Computed values

Calculations on AgAuIn₈ (C222) with MACE-MPA-0 (machine-learned potential) yield a bulk modulus B0 of 40 GPa.
Calculations on P63/mmc MoS2(0001) on P4/nmm BiOBr(001) with r2SCAN+rVV10 yield an ideal work of separation of 0.255 J/m^2, a shortest distance across the interface of 3.57 Å and an interface dipole of -0.0315 eV.